First-principles data

compound & symmetry & system & functional & electronic heat capacity coefficient [mJ/(mol K²)] \\
\hline
Hf8NiCo3 & P4/mmm & +1.5% biaxial strain in the (001) plane & PBEsol+DMFT & 46.90 \\
AgTi$_2$ & I4/mmm, #139 & [100] axis strained uniaxially by +0.75% & PBEsol+DMFT & 4.530 \\